Calculated properties

hexagonal U$_2$PtAl$_3$ (space group #194) by r2SCAN -> interband ε2 (0.5 eV) 66, interband ε2 (0.75 eV) 54, interband ε2 (1 eV) 42, interband ε2 (1.25 eV) 43, interband ε2 (1.5 eV) 30, interband ε2 (2 eV) 25
orthorhombic Mg$_2$Pt$_3$Al (space group #65) by r2SCAN -> interband ε2 (0.5 eV) 23, interband ε2 (0.75 eV) 26, interband ε2 (1 eV) 29, interband ε2 (1.25 eV) 20, interband ε2 (1.5 eV) 16, interband ε2 (2 eV) 14